Calculated properties

GGA-PBEsol run on W5NbAl2 in P-4m2 finished: unit cell volume = 123.5 Å³, number of formula units Z = 1, volume per atom = 15.44 Å³
r²SCAN run on Y8P4TeSe3 in Imm2 finished: unit cell volume = 776.2 Å³, number of formula units Z = 2, volume per atom = 24.25 Å³
HSE run on RbAgAu2Se2 in C2/m finished: unit cell volume (Z = 2) = 390.4 Å³
OFR2 run on Sc2FeIn in P4/mmm finished: unit cell volume (Z = 1) = 72.92 Å³, volume per atom = 18.23 Å³
optB86b-vdW run on Ga3Si4S3 in P-3m1 finished: unit cell volume = 429.2 Å³, number of formula units Z = 2, volume per atom = 21.46 Å³
PET-OMAD-S (machine-learned potential) run on BaLi2GeS4 in I-42m finished: unit cell volume = 350.7 Å³, number of formula units Z = 2
r²SCAN run on RbAu in I41/amd finished: unit cell volume (Z = 8) = 578.2 Å³
OFR2 run on KLi2Au3P2 in R-3m finished: unit cell volume (hexagonal axes) = 497.1 Å³, number of atoms in the cell = 24
r2SCAN+D3(BJ) run on WMoS3Se in Cm finished: unit cell volume = 223.0 Å³, number of formula units Z = 2
r²SCAN run on GaAlSb2 in I-42d finished: unit cell volume (16 atoms) = 467.4 Å³, volume per atom = 29.21 Å³
r2SCAN+rVV10 run on Na2TaCl6 in P21/c finished: unit cell volume (18 atoms) = 424.8 Å³, volume per atom = 23.60 Å³
MACE-MPA-0 (machine-learned potential) run on Al2W2O7 in C2/m (remark: doubtful: it relaxed to a cell whose proportions differ from the given one's by over 8%) finished: unit cell volume = 263.6 Å³, number of formula units Z = 2